Calculated properties

rhombohedral CuCrO2 (R-3m, rhombohedral) was studied in r2SCAN+U, where its shear modulus equals 57 GPa and its Young's modulus equals 155 GPa.
orthorhombic MgAl2TeSe3 (Pnma, orthorhombic) was studied in r2SCAN+rVV10, where its formation energy equals -1.00 eV/atom.